Computed values

r2SCAN run on tetragonal Cs3AuF7 [No. 127] finished: cohesion energy = 3.27 eV atom⁻¹, mass density = 5.26 g/cm3, E_form (SOC) = -2.231 eV atom⁻¹
r2SCAN+rVV10 run on triclinic MgBr6 [No. 2] finished: cohesion energy = 2.21 eV atom⁻¹, mass density = 4.03 g/cm3
r2SCAN run on LiCuNpSe3 [Cmcm] finished: cohesion energy = 4.15 eV atom⁻¹, mass density = 6.57 g/cm3, E_form (SOC) = -1.235 eV atom⁻¹
r2SCAN run on SrCa2Sn [Cmcm] finished: cohesion energy = 2.82 eV atom⁻¹, mass density = 3.10 g/cm3, E_form (SOC) = -0.519 eV atom⁻¹